DFT results

HSE06 run on orthorhombic SnSi2O6 (C222), ordering with P2 symmetry, 33% of pairs unlike (remark: doubtful: it includes the strain energy of another functional's geometry) finished: total energy with respect to the C222 configuration with 67% unlike-atom pairs = 26.14 meV per atom